DFT results

crystal; space group; theory; result
MgNbOsGa; F-43m; LAK; "conventional cell volume (Z = 4) 253.6 Å³; volume per atom 15.85 Å³"
CSi3; P3m1; PBE; "unit-cell volume 59.33 Å³; number of atoms in the cell 4; volume per atom 14.83 Å³"
orthorhombic CsBaBi; Pnma; r²SCAN; "unit cell volume 610.4 Å³; number of atoms in the cell 12"
trigonal NaAgPtCl6; P312; PBEsol; "volume of the unit cell 223.9 Å³; number of atoms in the cell 9"
orthorhombic AgVF7; Imma; r²SCAN; unit cell volume (Z = 4) 562.0 Å³
monoclinic Li2AcAlSe3S; Cm; MACE-MPA-0 (machine-learned potential); unit-cell volume (16 atoms) 376.1 Å³
tetragonal ScZrV2As2; I4mm; r2SCAN+SOC; conventional cell volume (Z = 2) 198.4 Å³
monoclinic Y2PtSi2; C2/m; r²SCAN; "unit cell volume 399.6 Å³; number of formula units Z 4"
AgCdCr4Se8; F-43m; r²SCAN; "volume of the conventional unit cell 1241 Å³; number of formula units Z 4"
monoclinic Na2NiTiO4; P2/c; r²SCAN; "volume of the conventional unit cell (16 atoms) 165.9 Å³; volume per atom 10.37 Å³"
monoclinic SrNi3B3; C2/m; r²SCAN; "cell volume (Z = 4) 363.7 Å³; volume per atom 12.99 Å³"
orthorhombic LaAlO3; Imma; r²SCAN; conventional cell volume (Z = 4) 217.6 Å³
trigonal NaTlMoCl6; P-31c; r2SCAN+U+rVV10; "cell volume 523.1 Å³; number of atoms in the cell 18"
cubic Nb15Ga; Pm-3m; GFN1-xTB (tight binding); "conventional cell volume (16 atoms) 289.9 Å³; volume per atom 18.12 Å³"
TiNb2; I4/mmm; r²SCAN; "unit cell volume 106.1 Å³; number of atoms in the cell 6"
antifluorite Rb2O; -; SevenNet-l3i5 (machine-learned potential); "unit cell volume 324.2 Å³; number of formula units Z 4; volume per atom 27.01 Å³"
zinc-blende SiGe; F-43m; PBEsol; "cell volume V 170.1 Å³; number of formula units Z 4"
MnFeCo3Pd3; C2/m; PBEsol; unit cell volume (16 atoms) 201.1 Å³
rhombohedral Be3ZnS3Se; R3m; PBEsol; "cell volume V (hexagonal axes, Z = 3) 386.1 Å³; volume per atom 16.09 Å³"
rhombohedral Pd4Ag; R-3m; PBEsol; "volume of the unit cell (hexagonal axes) 223.7 Å³; number of atoms in the cell 15; volume per atom 14.91 Å³"
tetragonal BiSbO4; P-4m2; SevenNet-0 (machine-learned potential); "unit-cell volume (6 atoms) 80.09 Å³; volume per atom 13.35 Å³"
triclinic C12H11CuIN3O; P-1; r2SCAN+rVV10; volume of the unit cell (Z = 2) 617.7 Å³
fluorite-type MgF2; -; MACE-MPA-0 (machine-learned potential); "conventional cell volume 122.7 Å³; number of formula units Z 4"
Ruddlesden–Popper K3Cd2F7; -; WC; unit-cell volume (Z = 2) 423.9 Å³
Li4SrSb2; R-3m; PET-OMat-S (machine-learned potential); volume of the unit cell (hexagonal axes, Z = 3) 490.3 Å³
AlB2-type CrB2; -; BLYP; "unit cell volume 23.97 Å³; number of atoms in the cell 3; volume per atom 7.990 Å³"
hexagonal ordered NaGaGe0.5Sn0.5; P-6m2; r2SCAN+SOC; "cell volume 125.9 Å³; number of atoms in the cell 6; volume per atom 20.99 Å³"
rhombohedral Au4Ag; R-3m; EAM (force field); "cell volume (hexagonal axes, Z = 3) 253.7 Å³; volume per atom 16.92 Å³"
orthorhombic LiC; Immm; PET-OMat-S+D3(BJ) (machine-learned potential); cell volume (8 atoms) 88.61 Å³
cubic KPtAs; P213; r2SCAN+rVV10; volume of the conventional unit cell (Z = 4) 294.6 Å³
cubic ZrTc; Pm-3m; r²SCAN; unit-cell volume (Z = 1) 35.22 Å³
trigonal InGa2Al3As6; P3m1; PBEsol; "volume of the unit cell 283.4 Å³; number of atoms in the cell 12"